Calculated properties

| Crystal | Symmetry | Theory | Result |
|---|---|---|---|
| TiLi₁₁P₅ | Cm | r²SCAN | electron effective mass for density of states calculations 4.9 mₑ; effective density of states for electrons at T = 300 K 2.7e+20 cm⁻³; energy offset of the second conduction band from the first 0.29 eV; mh 0.70 mₑ; m*_DOS,h 1.1 mₑ; valence-band effective DOS at 300 K 2.9e+19 cm⁻³ |
| TlAg3TiTe4 | P-43m | r²SCAN+rVV10 | electron effective mass for density of states calculations 5.8 mₑ; effective density of states for electrons at T = 300 K 3.5e+20 cm⁻³; energy offset of the second conduction band from the first 0.17 eV; mh 0.64 mₑ; m*_DOS,h 2.0 mₑ; valence-band effective DOS at 300 K 7.2e+19 cm⁻³ |
| MgZr(BO3)2 | R-3 | r²SCAN | electron effective mass for density of states calculations 7.9 mₑ; effective density of states for electrons at T = 300 K 5.6e+20 cm⁻³; energy offset of the second conduction band from the first 0.23 eV; mh 2.8 mₑ; m*_DOS,h 6.8 mₑ; valence-band effective DOS at 300 K 4.4e+20 cm⁻³ |
| Ba3WO6 | Fm-3m | r²SCAN | electron effective mass for density of states calculations 1.7 mₑ; effective density of states for electrons at T = 300 K 5.6e+19 cm⁻³; energy offset of the second conduction band from the first 1.12 eV; mh 3.5 mₑ; m*_DOS,h 13 mₑ; valence-band effective DOS at 300 K 1.2e+21 cm⁻³ |
| C₈H₆MoO₃ | P2₁/c | r²SCAN+rVV10 | electron effective mass for density of states calculations 10 mₑ; effective density of states for electrons at T = 300 K 8.2e+20 cm⁻³; energy offset of the second conduction band from the first 0.00 eV; mh 19 mₑ; m*_DOS,h 14 mₑ; valence-band effective DOS at 300 K 1.2e+21 cm⁻³ |
| Au₃Rb₃Sb₂ | R3̄m | r²SCAN+rVV10 | electron effective mass for density of states calculations 0.40 mₑ; effective density of states for electrons at T = 300 K 6.4e+18 cm⁻³; energy offset of the second conduction band from the first 0.63 eV; mh 0.55 mₑ; m*_DOS,h 2.8 mₑ; valence-band effective DOS at 300 K 1.2e+20 cm⁻³ |
| RbCsGeSe₂S | C2/m | r²SCAN+rVV10 | electron effective mass for density of states calculations 1.4 mₑ; effective density of states for electrons at T = 300 K 4.1e+19 cm⁻³; energy offset of the second conduction band from the first 0.53 eV; mh 2.5 mₑ; m*_DOS,h 3.6 mₑ; valence-band effective DOS at 300 K 1.7e+20 cm⁻³ |
| neptunium(IV) bromide (NpBr₄) | P2/c | r²SCAN+rVV10 | electron effective mass for density of states calculations 4.1 mₑ; effective density of states for electrons at T = 300 K 2.1e+20 cm⁻³; splitting between the lowest CB and the next like-spin CB 0.05 eV; ΔE from CBM to opposite-spin CBM 0.91 eV; mh 4.6 mₑ; m*_DOS,h 2.6 mₑ |
| Fe-langasite NbFe₃Sr₃Si₂O₁₄ | - | r²SCAN+U | electron effective mass for density of states calculations 6.9 mₑ; effective density of states for electrons at T = 300 K 4.5e+20 cm⁻³; splitting between the lowest CB and the next like-spin CB 0.00 eV; ΔE from CBM to opposite-spin CBM 0.12 eV; mh 5.4 mₑ; m*_DOS,h 2.8 mₑ |
| KSb₂PO₁₂S₂ | P1̄ | r²SCAN | electron effective mass for density of states calculations 3.4 mₑ; effective density of states for electrons at T = 300 K 1.6e+20 cm⁻³; energy offset of the second conduction band from the first 0.02 eV; mh 5.0 mₑ; m*_DOS,h 7.4 mₑ; valence-band effective DOS at 300 K 5.1e+20 cm⁻³ |
| BiYO₂Se | P2₁/m | r²SCAN | electron effective mass for density of states calculations 1.7 mₑ; effective density of states for electrons at T = 300 K 5.7e+19 cm⁻³; energy offset of the second conduction band from the first 0.46 eV; mh 0.81 mₑ; m*_DOS,h 1.2 mₑ; valence-band effective DOS at 300 K 3.3e+19 cm⁻³ |
| PuP₅ | P2₁/m | r²SCAN | electron effective mass for density of states calculations 1.9 mₑ; effective density of states for electrons at T = 300 K 6.8e+19 cm⁻³; splitting between the lowest CB and the next like-spin CB 0.16 eV; mh 1.6 mₑ; m*_DOS,h 1.8 mₑ; valence-band effective DOS at 300 K 6.1e+19 cm⁻³ |
| Na7Ga2P5 | P21/m | r²SCAN | electron effective mass for density of states calculations 0.98 mₑ; effective density of states for electrons at T = 300 K 2.4e+19 cm⁻³; energy offset of the second conduction band from the first 0.04 eV; mh 1.1 mₑ; m*_DOS,h 1.8 mₑ; valence-band effective DOS at 300 K 6.2e+19 cm⁻³ |
| Si₃CCl₈ | P1̄ | r²SCAN+rVV10 | electron effective mass for density of states calculations 2.2 mₑ; effective density of states for electrons at T = 300 K 8.5e+19 cm⁻³; energy offset of the second conduction band from the first 0.84 eV; mh 9.2 mₑ; m*_DOS,h 10 mₑ; valence-band effective DOS at 300 K 7.9e+20 cm⁻³ |
| Al2O3 | P1 | r²SCAN | electron effective mass for density of states calculations 0.47 mₑ; effective density of states for electrons at T = 300 K 8e+18 cm⁻³; energy offset of the second conduction band from the first 1.72 eV; mh 7.0 mₑ; m*_DOS,h 10 mₑ; valence-band effective DOS at 300 K 8.4e+20 cm⁻³ |
| Ag₃CsSe₂ | C2/m | r²SCAN+rVV10 | electron effective mass for density of states calculations 0.19 mₑ; effective density of states for electrons at T = 300 K 2.2e+18 cm⁻³; energy offset of the second conduction band from the first 1.15 eV; mh 0.67 mₑ; m*_DOS,h 2.1 mₑ; valence-band effective DOS at 300 K 7.7e+19 cm⁻³ |
| CuYOS | Pmmn | r²SCAN | electron effective mass for density of states calculations 0.32 mₑ; effective density of states for electrons at T = 300 K 4.6e+18 cm⁻³; energy offset of the second conduction band from the first 0.35 eV; mh 1.3 mₑ; m*_DOS,h 3.5 mₑ; valence-band effective DOS at 300 K 1.7e+20 cm⁻³ |
| Cu₂BaSiS₄ | I222 | r²SCAN | electron effective mass for density of states calculations 0.47 mₑ; effective density of states for electrons at T = 300 K 8.2e+18 cm⁻³; energy offset of the second conduction band from the first 1.07 eV; mh 0.65 mₑ; m*_DOS,h 0.66 mₑ; valence-band effective DOS at 300 K 1.3e+19 cm⁻³ |
| AgTeO₅N | Pbcn | r²SCAN | electron effective mass for density of states calculations 3.3 mₑ; effective density of states for electrons at T = 300 K 1.5e+20 cm⁻³; energy offset of the second conduction band from the first 0.00 eV; mh 3.4 mₑ; m*_DOS,h 8.9 mₑ; valence-band effective DOS at 300 K 6.6e+20 cm⁻³ |
| Mn₂TlK₃Br₈ | P3̄m1 | r²SCAN+U+rVV10 | electron effective mass for density of states calculations 6.0 mₑ; effective density of states for electrons at T = 300 K 3.7e+20 cm⁻³; splitting between the lowest CB and the next like-spin CB 0.19 eV; mh 4.5 mₑ; m*_DOS,h 6.7 mₑ; valence-band effective DOS at 300 K 4.4e+20 cm⁻³ |
| Cd₂As₃I | C2/c | r²SCAN+rVV10 | electron effective mass for density of states calculations 0.49 mₑ; effective density of states for electrons at T = 300 K 8.6e+18 cm⁻³; energy offset of the second conduction band from the first 0.85 eV; mh 0.66 mₑ; m*_DOS,h 1.0 mₑ; valence-band effective DOS at 300 K 2.5e+19 cm⁻³ |
| AlSCl | C2/m | r²SCAN+rVV10 | electron effective mass for density of states calculations 1.8 mₑ; effective density of states for electrons at T = 300 K 6.2e+19 cm⁻³; energy offset of the second conduction band from the first 0.62 eV; mh 1.7 mₑ; m*_DOS,h 3.1 mₑ; valence-band effective DOS at 300 K 1.4e+20 cm⁻³ |
| NpAc₂Cs₂Se₆ | C2/m | r²SCAN+rVV10 | electron effective mass for density of states calculations 13 mₑ; effective density of states for electrons at T = 300 K 1.1e+21 cm⁻³; splitting between the lowest CB and the next like-spin CB 0.00 eV; mh 3.6 mₑ; m*_DOS,h 4.9 mₑ; valence-band effective DOS at 300 K 2.7e+20 cm⁻³ |
| BeLiCsCl₄ | P2₁/m | r²SCAN+rVV10 | electron effective mass for density of states calculations 0.42 mₑ; effective density of states for electrons at T = 300 K 6.7e+18 cm⁻³; energy offset of the second conduction band from the first 0.42 eV; mh 2.0 mₑ; m*_DOS,h 4.9 mₑ; valence-band effective DOS at 300 K 2.8e+20 cm⁻³ |